Simulation summary

tetragonal Al1 O4 Ta1 (space group I-4m2) by DFT (r2SCAN) → shear modulus 79 GPa, Young's modulus 208 GPa
hexagonal B1 Hf5 Sn3 (space group P6_3/mcm) by DFT (r2SCAN) → shear modulus 84 GPa, Young's modulus 207 GPa
tetragonal As1 Ni12 Sn3 (space group P4/mmm) by DFT (r2SCAN) → shear modulus 85.4 GPa, Young's modulus 223 GPa, Poisson ratio 0.31, density 9.66 g/cm³, hydrostatic bulk modulus 191 GPa, universal anisotropy index 0.22
orthorhombic As2 O10 Sr1 V2 (space group P2_12_12_1) by r2SCAN+U → shear modulus 48.2 GPa, Young's modulus 122 GPa, Poisson ratio 0.26, density 4.23 g/cm³, hydrostatic bulk modulus 86.4 GPa, universal anisotropy index 0.41
monoclinic Cr1 Fe4 La1 O15 Sr4 (space group Cm) by r2SCAN+U → shear modulus 90.1 GPa, Young's modulus 227 GPa, Poisson ratio 0.26, density 5.72 g/cm³, hydrostatic bulk modulus 155 GPa, universal anisotropy index 0.15
tetragonal Bi1 Ga2 S4 (space group P4/nnc) by r2SCAN+rVV10 → shear modulus 22 GPa, Young's modulus 53 GPa
Hf2Pt9Sn (space group P4/mmm) by DFT (r2SCAN) → shear modulus 92.4 GPa, Young's modulus 245 GPa, Poisson ratio 0.33, density 19.1 g/cm³, hydrostatic bulk modulus 237 GPa, universal anisotropy index 0.22
trigonal F6 In1 Sc1 Sn1 (space group P3m1) by r2SCAN+rVV10 → shear modulus 13.2 GPa, Young's modulus 33.0 GPa, Poisson ratio 0.25, density 4.37 g/cm³, hydrostatic bulk modulus 16.9 GPa, universal anisotropy index 1.4
cubic Mo1 Re2 Ti1 (space group Fm-3m) by DFT (r2SCAN) → shear modulus 147 GPa, Young's modulus 377 GPa
hexagonal Ba3 C3 N3 Rh1 (space group P6_3/m) by DFT (r2SCAN) → shear modulus 22 GPa, Young's modulus 57 GPa
triclinic (C2H6OS)(CH2Cl2) (space group P-1) by r2SCAN+rVV10 → shear modulus 5.3 GPa, Young's modulus 13.6 GPa, Poisson ratio 0.27, density 1.58 g/cm³, hydrostatic bulk modulus 9.7 GPa, universal anisotropy index 2.0
Ba2MgAl2Sb4 (space group C2/m) by r2SCAN+rVV10 → shear modulus 21.9 GPa, Young's modulus 55.3 GPa, Poisson ratio 0.26, density 5.04 g/cm³, hydrostatic bulk modulus 37.9 GPa, universal anisotropy index 0.72
Hf3V11C12 (space group R-3) by DFT (r2SCAN) → shear modulus 170 GPa, Young's modulus 411 GPa
tetragonal Ir4 La2 Si3 V1 (space group P-4m2) by DFT (r2SCAN) → shear modulus 72.9 GPa, Young's modulus 192 GPa, Poisson ratio 0.31, density 11.1 g/cm³, hydrostatic bulk modulus 172 GPa, universal anisotropy index 0.06
cubic Al12 W1 (space group Im-3) by DFT (r2SCAN) → shear modulus 64.1 GPa, Young's modulus 157 GPa, Poisson ratio 0.23, density 3.93 g/cm³, hydrostatic bulk modulus 96.7 GPa, universal anisotropy index 0.00; vs experiment: density 3.88 g/cm³ (cubic)
Sc3SbTe3 (space group P21/m) by r2SCAN+rVV10 → shear modulus 29 GPa, Young's modulus 72 GPa
triclinic C14H14ClN (space group P-1) by r2SCAN+rVV10 → shear modulus 5.4 GPa, Young's modulus 14.2 GPa, Poisson ratio 0.30, density 1.43 g/cm³, hydrostatic bulk modulus 11.6 GPa, universal anisotropy index 3.1
rhombohedral Ga4 In1 Sb5 (space group R3m) by r2SCAN+rVV10 → shear modulus 31 GPa, Young's modulus 78 GPa
tetragonal Hg2 In1 Li1 Te4 (space group I-42m) by r2SCAN+rVV10 → shear modulus 12 GPa, Young's modulus 33 GPa
orthorhombic Pd2 Sc2 Zn1 (space group Immm) by DFT (r2SCAN) → shear modulus 35.3 GPa, Young's modulus 96.0 GPa, Poisson ratio 0.36, density 6.80 g/cm³, hydrostatic bulk modulus 113 GPa, universal anisotropy index 1.2
RhOF (space group P21) by DFT (r2SCAN) → shear modulus 56.6 GPa, Young's modulus 150 GPa, Poisson ratio 0.33, density 6.59 g/cm³, hydrostatic bulk modulus 139 GPa, universal anisotropy index 2.3
hexagonal Ge1 Zr2 (space group P-62m) by DFT (r2SCAN) → shear modulus 72.6 GPa, Young's modulus 183 GPa, Poisson ratio 0.26, density 6.94 g/cm³, hydrostatic bulk modulus 127 GPa, universal anisotropy index 0.20
trigonal Ag2 Mg3 Pt1 (space group P-3m1) by DFT (r2SCAN) → shear modulus 34.5 GPa, Young's modulus 91.5 GPa, Poisson ratio 0.33, density 7.85 g/cm³, hydrostatic bulk modulus 88.2 GPa, universal anisotropy index 2.8
2H-YCuO2 by r2SCAN+rVV10 → shear modulus 35 GPa, Young's modulus 97 GPa